Q: What does r2SCAN+rVV10 give for KPrSeS (R3m, No. 160)?
A: The ab-plane effective electron mass is 0.49 m₀ and the electron m* (∥ c) is 0.72 m₀.

Task: estimate the DFT-r2SCAN result for PrCuS2 (P21/c, No. 14).
Answer: me*[010] 0.37 m₀, conduction-band effective mass at 19° from [101] 0.39 m₀ and electron effective mass along a direction 21° from [100] 1.2 m₀

Q: What does DFT-r2SCAN give for LuBi2O4Cl (P4/mmm)?
A: The ab-plane effective electron mass is 0.25 m₀ and the electron m* (∥ c) is 0.43 m₀.

Task: estimate the DFT-r2SCAN result for K4CuV5O15Cl (P4, No. 75).
Answer: ab-plane effective electron mass 14 m₀

Task: estimate the DFT-r2SCAN result for La2MgGeO6 (R-3).
Answer: ab-plane effective electron mass 2.1 m₀ and electron m* (∥ c) 1.9 m₀

Q: What does DFT-r2SCAN give for CaZnH4 (Cmcm, No. 63)?
A: The me*[010] is 0.41 m₀, the electron m* (∥ c) is 0.62 m₀ and the conduction-band effective mass along a is 0.90 m₀.

Q: What does r2SCAN+U give for Ag7CoF12 (P-1, No. 2)?
A: The effective mass of electrons at an angle of 13° to the crystallographic c axis is 0.72 m₀, the electron effective mass at 24° from the normal to the ac plane is 2.8 m₀ and the effective electron mass along a* is 32 m₀.

Q: What does r2SCAN+U+rVV10 give for Fe2PoCl8 (C2/m)?
A: The me* at 14° from the (100) plane normal is 1.0 m₀, the effective mass of electrons at an angle of 14° to the crystallographic c axis is 2.1 m₀ and the me*[010] is 2.8 m₀.